V4Rh4ZnIn3 [I4mm] by PET-MAD-S 1.6 (machine-learned potential) (remark: doubtful: the cell and its end members may not have kept one structure) => VRhZn–VRhIn mixing energy (P4/nmm endmembers as reference) 2.831 meV per atom